Computed values

According to r2SCAN+rVV10, Ba2SrLaSe4 (P2/m) has a PDOS(E_F) of barium 5d orbitals per eV per atom of Ba of 0.44, a PDOS(E_F) of strontium 4d orbitals per eV per atom of Sr of 0.22, a PDOS(E_F) of lanthanum 5d orbitals per eV per atom of La of 0.75, a PDOS(E_F) of lanthanum 4f orbitals per eV per atom of La of 0.11 and a PDOS(E_F) of selenium 4p orbitals per eV per atom of Se of 0.030.
According to r²SCAN, AgAu5Ga2 (Immm) has a PDOS(E_F) of silver 4d orbitals per eV per atom of Ag of 0.059, a PDOS(E_F) of gold 5d orbitals per eV per atom of Au of 0.10, a PDOS(E_F) of gallium 4s orbitals per eV per atom of Ga of 0.12 and a PDOS(E_F) of gallium 4p orbitals per eV per atom of Ga of 0.46.
According to r²SCAN, Ba2Pt4InAs3 (P-4m2) has a PDOS(E_F) of barium 5d orbitals per eV per atom of Ba of 0.51, a PDOS(E_F) of platinum 5d orbitals per eV per atom of Pt of 0.47, a PDOS(E_F) of indium 5s orbitals per eV per atom of In of 0.089, a PDOS(E_F) of indium 5p orbitals per eV per atom of In of 0.57, a PDOS(E_F) of arsenic 4s orbitals per eV per atom of As of 0.057 and a PDOS(E_F) of arsenic 4p orbitals per eV per atom of As of 0.54.
At the r²SCAN level, Fe5Rh2Pt (I4/mmm) shows a PDOS(E_F) of iron 3d orbitals per eV per atom of Fe of 0.82, a PDOS(E_F) of rhodium 4d orbitals per eV per atom of Rh of 0.29 and a PDOS(E_F) of platinum 5d orbitals per eV per atom of Pt of 0.46.
According to r²SCAN, Sr2Pd4AsP3 (P-4m2) has a PDOS(E_F) of strontium 4d orbitals per eV per atom of Sr of 0.33, a PDOS(E_F) of palladium 4d orbitals per eV per atom of Pd of 0.38, a PDOS(E_F) of arsenic 4s orbitals per eV per atom of As of 0.044, a PDOS(E_F) of arsenic 4p orbitals per eV per atom of As of 0.47 and a PDOS(E_F) of phosphorus 3p orbitals per eV per atom of P of 0.54.
At the r²SCAN level, YRhAgAu (Pmmm) shows a PDOS(E_F) of yttrium 4d orbitals per eV per atom of Y of 0.10, a PDOS(E_F) of rhodium 4d orbitals per eV per atom of Rh of 0.060, a PDOS(E_F) of silver 4d orbitals per eV per atom of Ag of 0.022 and a PDOS(E_F) of gold 5d orbitals per eV per atom of Au of 0.019.
According to r²SCAN, VW6Mo5 (Immm) has a PDOS(E_F) of vanadium 3d orbitals per eV per atom of V of 0.57, a PDOS(E_F) of tungsten 5d orbitals per eV per atom of W of 0.30 and a PDOS(E_F) of molybdenum 4d orbitals per eV per atom of Mo of 0.42.
At the r²SCAN level, Ti4SiB (P4/mcc) shows a PDOS(E_F) of titanium 3d orbitals per eV per atom of Ti of 1.04, a PDOS(E_F) of silicon 3p orbitals per eV per atom of Si of 0.13 and a PDOS(E_F) of boron 2p orbitals per eV per atom of B of 0.22.
At the r²SCAN level, Zr6WGa2 (P-62m) shows a PDOS(E_F) of zirconium 4d orbitals per eV per atom of Zr of 0.72, a PDOS(E_F) of tungsten 5d orbitals per eV per atom of W of 0.30, a PDOS(E_F) of gallium 4s orbitals per eV per atom of Ga of 0.013 and a PDOS(E_F) of gallium 4p orbitals per eV per atom of Ga of 0.24.
According to r²SCAN, LaCdSnH (P4/nmm) has a PDOS(E_F) of lanthanum 5d orbitals per eV per atom of La of 0.097, a PDOS(E_F) of lanthanum 4f orbitals per eV per atom of La of 0.038, a PDOS(E_F) of cadmium 4d orbitals per eV per atom of Cd of 0.003, a PDOS(E_F) of tin 5s orbitals per eV per atom of Sn of 0.003, a PDOS(E_F) of tin 5p orbitals per eV per atom of Sn of 0.091 and a PDOS(E_F) of hydrogen 1s orbitals per eV per atom of H of 0.005.
According to r²SCAN, Ti3NbN4 (Pm-3m) has a PDOS(E_F) of titanium 3d orbitals per eV per atom of Ti of 0.76, a PDOS(E_F) of niobium 4d orbitals per eV per atom of Nb of 0.60 and a PDOS(E_F) of nitrogen 2p orbitals per eV per atom of N of 0.12.
At the r²SCAN level, LaCu5Si3 (Cmcm) shows a PDOS(E_F) of lanthanum 5d orbitals per eV per atom of La of 0.54, a PDOS(E_F) of lanthanum 4f orbitals per eV per atom of La of 0.14, a PDOS(E_F) of copper 3d orbitals per eV per atom of Cu of 0.14 and a PDOS(E_F) of silicon 3p orbitals per eV per atom of Si of 0.51.
According to r²SCAN, MgZrCoPt (F-43m) has a PDOS(E_F) of zirconium 4d orbitals per eV per atom of Zr of 0.53, a PDOS(E_F) of cobalt 3d orbitals per eV per atom of Co of 0.18 and a PDOS(E_F) of platinum 5d orbitals per eV per atom of Pt of 0.15.
At the r²SCAN level, PdPt2Ga2 (R-3m) shows a PDOS(E_F) of palladium 4d orbitals per eV per atom of Pd of 0.16, a PDOS(E_F) of platinum 5d orbitals per eV per atom of Pt of 0.17, a PDOS(E_F) of gallium 4s orbitals per eV per atom of Ga of 0.033 and a PDOS(E_F) of gallium 4p orbitals per eV per atom of Ga of 0.16.
According to r²SCAN, cubic Laves phase NpFe2 has a PDOS(E_F) of neptunium 6d orbitals per eV per atom of Np of 0.40, a PDOS(E_F) of neptunium 5f orbitals per eV per atom of Np of 1.80 and a PDOS(E_F) of iron 3d orbitals per eV per atom of Fe of 0.82.
According to r²SCAN, TaMoN (P4/nmm) has a PDOS(E_F) of tantalum 5d orbitals per eV per atom of Ta of 0.31, a PDOS(E_F) of molybdenum 4d orbitals per eV per atom of Mo of 0.31 and a PDOS(E_F) of nitrogen 2p orbitals per eV per atom of N of 0.048.
At the r²SCAN level, Ti2FeRh (Fm-3m) shows a PDOS(E_F) of titanium 3d orbitals per eV per atom of Ti of 0.61, a PDOS(E_F) of iron 3d orbitals per eV per atom of Fe of 0.40 and a PDOS(E_F) of rhodium 4d orbitals per eV per atom of Rh of 0.25.
At the r²SCAN level, YCu2Ge (Cmcm) shows a PDOS(E_F) of yttrium 4d orbitals per eV per atom of Y of 0.66, a PDOS(E_F) of copper 3d orbitals per eV per atom of Cu of 0.17, a PDOS(E_F) of germanium 4s orbitals per eV per atom of Ge of 0.024 and a PDOS(E_F) of germanium 4p orbitals per eV per atom of Ge of 0.55.
According to r²SCAN, MgCr6P4 (P-6m2) has a PDOS(E_F) of chromium 3d orbitals per eV per atom of Cr of 0.69 and a PDOS(E_F) of phosphorus 3p orbitals per eV per atom of P of 0.12.
At the r²SCAN level, Ca3Au2In3 (P-62m) shows a PDOS(E_F) of calcium 3d orbitals per eV per atom of Ca of 0.34, a PDOS(E_F) of gold 5d orbitals per eV per atom of Au of 0.043, a PDOS(E_F) of indium 5s orbitals per eV per atom of In of 0.056 and a PDOS(E_F) of indium 5p orbitals per eV per atom of In of 0.50.
At the r²SCAN level, Y2TiInN (P4/mmm) shows a PDOS(E_F) of yttrium 4d orbitals per eV per atom of Y of 0.49, a PDOS(E_F) of titanium 3d orbitals per eV per atom of Ti of 0.58, a PDOS(E_F) of indium 5s orbitals per eV per atom of In of 0.006, a PDOS(E_F) of indium 5p orbitals per eV per atom of In of 0.11 and a PDOS(E_F) of nitrogen 2p orbitals per eV per atom of N of 0.018.
According to r²SCAN, La6NiIr2 (P21/c) has a PDOS(E_F) of lanthanum 5d orbitals per eV per atom of La of 1.10, a PDOS(E_F) of lanthanum 4f orbitals per eV per atom of La of 0.096, a PDOS(E_F) of nickel 3d orbitals per eV per atom of Ni of 0.22 and a PDOS(E_F) of iridium 5d orbitals per eV per atom of Ir of 0.21.
At the r²SCAN level, Nb6RuZn (I4/mmm) shows a PDOS(E_F) of niobium 4d orbitals per eV per atom of Nb of 0.76, a PDOS(E_F) of ruthenium 4d orbitals per eV per atom of Ru of 0.40 and a PDOS(E_F) of zinc 3d orbitals per eV per atom of Zn of 0.027.
According to r²SCAN, UPu2N4 (Pbam) has a PDOS(E_F) of uranium 6d orbitals per eV per atom of U of 0.031, a PDOS(E_F) of uranium 5f orbitals per eV per atom of U of 0.69, a PDOS(E_F) of plutonium 6d orbitals per eV per atom of Pu of 0.092, a PDOS(E_F) of plutonium 5f orbitals per eV per atom of Pu of 2.19 and a PDOS(E_F) of nitrogen 2p orbitals per eV per atom of N of 0.036.